{"formula": "PdNi2Al3", "sg": "P4/mmm", "xc": "MACE-MPA-0 (machine-learned potential)", "formation enthalpy [eV/atom]": -0.73}